Computed values

Q: What does DFT (r2SCAN) give for PtAl4Ge5 (C2/m)?
A: The net magnetization is 0.00 μ_B/atom.

Q: What does hybrid DFT (HSE06) give for CdZn3Se4 (P-4m2)?
A: The lowest zone-center optical phonon frequency (negative if imaginary) is 47.33 1/cm.

Q: What does hybrid DFT (HSE06) give for Fe4O5F3 (Pc)?
A: The calculated E_g (direct) is 2.11 eV.

Task: estimate the hybrid DFT (HSE06) result for HfZrO4 (I41md).
Answer: calculated widest band gap in the vicinity of the Fermi level 5.935 eV and calculated E_LUMO − E_HOMO 5.935 eV

Task: estimate the r²SCAN + spin-orbit coupling result for hole-type charge carriers in Sb2Se3 (Fdd2) (remark: The undoped crystal's own electrons and holes change the coefficient by 10 μV/K or more up to 10¹⁸ per cm³ at 300 K, up to 10¹⁹ at 600 K and up to 10²⁰ at 900 K, and the second set's often at heavier doping and lower temperature too. Those values, of which some even have their sign reversed, hang on the gap, and on giving electrons and holes the same relaxation time. r2SCAN usually makes a gap too narrow. HSE06 gives these bands a gap of 0.39 eV).
Answer: maximum PF/τ at 300 K with a Seebeck coefficient of at least 100 μV/K in magnitude 9.1 ×10¹⁰ W/(m K² s)

Q: What does DFT (r2SCAN) give for MgSn2O5 (Cmcm)?
A: The c_V(298 K) is 0.437 J g⁻¹ K⁻¹.

Q: What does r²SCAN shifted to the HSE06 gap give for Rb2TiO3 (Cmcm)?
A: The n(0) is 1.80, the ion-clamped dielectric constant is 3.25, the real part of the complex refractive index at 589 nm is 1.83, the long-wavelength birefringence is 0.060, the birefringence at a wavelength of 589 nm is 0.064 and the Abbe number V_d is 37.

Q: What does DFT (r2SCAN) give for K2Pd(CN)4 (P21/c)?
A: The ion-clamped dielectric constant is 2.39, the ε_0 − ε_∞ is 2.11, the optical refractive index is 1.55, the double refraction is 0.216, the R (below E_g) is 0.046 and the electronic dipole polarizability is 16.9 Å³ per formula unit.

Q: What does r²SCAN shifted to the HSE06 gap give for BaLa2(TeO6)(O2) (P-1)?
A: The n (λ = 589 nm, E at 31° to a) is 1.77, the refractive index (589 nm, 15° from c) is 1.80 and the refractive index for 589 nm light polarised at an angle of 42° to the b-axis is 1.83.

Q: What does r²SCAN+U+rVV10 give for γ-FeO(OH) (Cmc21)?
A: The energy barrier for interlayer sliding is 20.10 meV/Å² and the sliding barrier ΔE_slide (larger value if there are two inequivalent gaps) is 20.10 meV/Å².

Q: What does r²SCAN+rVV10 give for Cs2Pr2PaSe6 (C2/m)?
A: The electron DOS mass m_de is 0.99 mₑ, the N_c at 300 K is 2.5e+19 cm^-3, the E(next same-spin CB) − E(lowest CB) is 0.03 eV, the energy offset to the CBM of the other spin channel is 0.07 eV, the valence band DOS mass is 11 mₑ and the N_V (300 K) is 9.4e+20 cm^-3.

Q: What does r²SCAN+rVV10 give for MgCdSeS (P3m1)?
A: The modulus of rigidity is 17 GPa and the Young's modulus (Y) is 45 GPa.